Computed values

Task: estimate the r²SCAN result for Sc2ZnGa2 (P4/mbm, No. 127).
Answer: 450 nm reflectance 51 %, 550 nm reflectance 51 %, 633 nm reflectance 53 % and 650 nm reflectance 55 %